Computed values

formula; space group; functional; result
Ti3MgO6; R-3, no. 148; r²SCAN+U; "volume of the unit cell (hexagonal axes) 325.8 Å³; number of formula units Z 3; volume per atom 10.86 Å³"
Lu3GaAlN5; I4mm; HSE06 hybrid DFT; "volume of the unit cell 239.7 Å³; number of formula units Z 2"